Formula, Space group, Method, Result
monoclinic Nb1 O6 Sr1 W1, P21/c, r2SCAN, volume of the unit cell (36 atoms) 473.4 Å³; volume per atom 13.15 Å³
Ti6PdIn, Pm-3, r2SCAN, conventional cell volume 135.3 Å³; number of formula units Z 1; volume per atom 16.91 Å³